DFT results

With r²SCAN, we obtain for orthorhombic ScTaPt₂Sn₂ in No. 31 a conduction-band effective mass of 0.95 m₀. With r²SCAN with HSE06 band edges, we obtain for a Sr atom occupying an Ag lattice site in monoclinic Ag₄P₂S₇ in No. 15 (at (0.04, 0.22, 0.05), Wyckoff 8f) a transition level ε(+/-) measured from the VBM of 1.66 eV and a transition level ε(+/-) measured down from the CBM of 1.24 eV. With r²SCAN+U, we obtain for triclinic EuFeP₂O₇ in No. 2 a distance to the convex hull of 15 meV per atom and a ρ_calc of 4.72 g/cc. Calculations on Ca(ClO4)2·4H2O in P-1 with r²SCAN+rVV10 yield an average QTAIM charge of Ca of 1.70 e, an average QTAIM charge of H of 0.63 e, an average QTAIM charge of Cl of 3.38 e and an average QTAIM charge of O of -1.13 e. With r²SCAN, we obtain for the orthorhombic PbIn₂S₄(100) surface in No. 62 (top layer S, then In) an energy of filled surface states above the top of the valence band of 0.26 eV and a mean in-plane tensile surface stress of 0.2 N/m. Calculations on CaPdTeO6 in P-31c with r²SCAN (remark: without LO-TO splitting) yield an ω_max(Γ) of 689 cm^-1. Calculations on tetragonal CdZnSi₂P₄ in No. 82 (at a temperature of 600 K) with r²SCAN yield a lattice thermal conductivity along the a axis of 6.9 W/mK, a κ_lat (b axis) of 6.9 W/mK and a c-axis phonon thermal conductivity k_ph of 6.6 W/mK. With r²SCAN+rVV10 shifted to the HSE06 gap, we obtain for triclinic C₁₀H₁₄B₂Cl₄N₂O₄Pd in No. 2 a RI (long-wavelength limit) of 1.78, an ε_∞ of 3.17, a refractive index n (λ = 589 nm) of 1.82, an optical birefringence (λ → ∞) of 0.255, a birefringence value (Δn) at λ = 589 nm of 0.283 and an Abbe's number of 24. With GGA-PBEsol, we obtain for hexagonal Be₅Ti in No. 191 an intrinsic resistivity at 300 K of 29 μΩ·cm. With r²SCAN with HSE06 band edges, we obtain for a Ca vacancy in minrecordite (CaZn(CO₃)₂) an unpaired electron count at charge +2 of 2, an unpaired electron count at charge -1 of 1 and an unpaired electron count at charge -2 of 0.00. With r²SCAN, we obtain for a random solid solution of SrTi₀.₂₅Ru₀.₇₅O₃ in No. 221 a mean magnitude of m_s(Ru) inside atomic spheres of 1.11 Bohr magnetons and a mean magnitude of m_s(O) inside atomic spheres of 0.13 Bohr magnetons. Calculations on a Ba₅Sb₄(201) (Cmce)/CrSi₂(101̄0) (P6₂22) stack with r²SCAN+rVV10 yield a minimum interfacial distance of 2.57 Å. With r²SCAN, we obtain for tetragonal CaFeO₂ in No. 113 (temperature: 300) (remark: without scattering by spins) a phonon thermal conductivity κ_ph in the direction where it is highest, from the Boltzmann equation with r2SCAN at 300 K of 8.03 W/mK, a lattice contribution to the thermal conductivity at 300 K (directional average, single isotope per element, r2SCAN + BTE) of 7.01 W/mK, a κ_lat along the a axis at 300 K from the phonon Boltzmann equation in r2SCAN of 8.03 W/mK, a κ_ph(300 K) parallel to b from the Peierls–Boltzmann equation at the r²SCAN level of 8.03 W/mK and a r2SCAN BTE lattice thermal conductivity along c at 300 K of 4.88 W/mK. Calculations on mobile electrons in cubic Ni₂Sc₂O₇ in No. 227 with HSE06 + SOC yield a 900 K Seebeck coefficient when doped to 1e+18 carriers per cubic centimeter of -692 μV/K, a 900 K Seebeck coefficient when doped to 1e+19 carriers per cubic centimeter of -494 μV/K, a 900 K Seebeck coefficient when doped to 1e+20 carriers per cubic centimeter of -299 μV/K and a 900 K Seebeck coefficient when doped to 1e+21 carriers per cubic centimeter of -129 μV/K. Calculations on orthorhombic CuFeNi₄ in No. 47 with r²SCAN yield a near-Fermi-level density of states (DOS, window half-width ≈ 0.2 eV) of 1.076 states/eV per atom, a degree of spin polarisation around E_F of -72.21 % and a largest on-site spin moment of 2.978 Bohr magnetons. With GGA-PBEsol, we obtain for cubic Pt₇Sb in No. 225 a near-Fermi-level density of states (DOS, window half-width ≈ 0.4 eV) of 0.988 states/eV per atom. Calculations on the hexagonal YbHg₃(101̄0) surface in No. 194 (11.2 Å thin film) with r²SCAN (remark: doubtful: two programs disagree under PBEsol) yield a near-Fermi-level density of states (DOS, window half-width ≈ 0.2 eV) of 0.387 states/eV per atom. With r²SCAN, we obtain for orthorhombic TaAl₂ in No. 62 an E_form of -0.3 eV per atom. With r²SCAN + SOC, we obtain for electrons in AgC6F5 in Cmcm a 900 K Seebeck coefficient when doped to 1e+18 carriers per cubic centimeter of -782 μV/K, a 900 K Seebeck coefficient when doped to 1e+19 carriers per cubic centimeter of -584 μV/K, a 900 K Seebeck coefficient when doped to 1e+20 carriers per cubic centimeter of -385 μV/K and a 900 K Seebeck coefficient when doped to 1e+21 carriers per cubic centimeter of -184 μV/K. Calculations on orthorhombic Li₂AgO₂ in No. 71 (double counting: following, bands: r2scan, kelvin: 600) with r²SCAN+DMFT at 600 K, paramagnetic yield a largest dynamically screened local magnetic moment along a single axis in the paramagnetic phase (DMFT) of 0.57 Bohr magnetons and a maximum instantaneous local moment along a single axis (DMFT) of 0.78 Bohr magnetons. Calculations on tetragonal CaMgPH in No. 129 with HSE yield a calculated VBM–CBM gap of 1.8 eV. With r²SCAN, we obtain for monoclinic RuSbO₄ in No. 13 a distance to the convex hull of 79 meV per atom, a cohesion energy of 4.64 eV per atom, a ρ_calc of 7.10 g/cc and a ΔE_f with SOC of -1.270 eV per atom. With MACE-MPA-0 (machine-learned potential), we obtain for tetragonal SrGaScS₄ in No. 125 a shear modulus (VRH average) of 11.32 GPa, a VRH-averaged elastic modulus E of 29.61 GPa, an elastic tensor component C11 of 38.92 GPa, an elastic tensor component C12 of 14.13 GPa, an elastic tensor component C13 of 10.67 GPa and an elastic tensor component C33 of 96.38 GPa. With r²SCAN, we obtain for the shandite-type Rh₃In₂S₂(011̄2) surface (top layer S, then 2 Rh and, on the other side, top layer RhIn₂, then S) a mean surface energy γ of 1.04 J/m^2 and an average isotropic surface stress (positive = tensile) of 0.2 N/m. Calculations on La2Ir2Ga3 in C2/m with r²SCAN yield a real part of the dielectric constant at a wavelength of 633 nm of -0.18 and a dielectric loss factor ε″ at 633 nm wavelength of 17. Calculations on orthorhombic TlCdI₃ in No. 62 with r²SCAN+rVV10 yield an energy separation ΔE to the next valence band of 0.00 eV. With SCAN, we obtain for rhombohedral GeSi₆C in No. 160 (P = 5 GPa) a near-Fermi-level density of states (DOS, window half-width ≈ 0.2 eV) of 0.036 states/eV per atom. Calculations on cation-ordered rock-salt Li₃NbO₄ with r²SCAN (remark: signs depend on the cell's orientation) yield an electro-optic coefficient r41 of -1.08 pm/V. Calculations on a VB(010) (Cmcm)/Al(100) (Fm3̄m) stack with r²SCAN+rVV10 yield an ideal work of separation (W_sep) of 3.72 J/m^2, a minimum interfacial distance of 2.36 Å and an interfacial contact potential of -0.322 eV. With r²SCAN, we obtain for tetragonal Mn₃Ga in No. 139 an E_form of -0.2 eV per atom. With r²SCAN, we obtain for rhombohedral TiW₇ in No. 166 a stiffness matrix element C11 of 468 GPa, a stiffness matrix element C12 of 196 GPa, a stiffness matrix element C13 of 206 GPa, a stiffness matrix element C33 of 466 GPa, a stiffness matrix element C44 of 146 GPa and a stiffness matrix element C14 of 15.1 GPa. Calculations on hexagonal Sc₂ZrS₃ in No. 194 with r²SCAN yield a density of states at the Fermi level of 0.38 per eV per atom.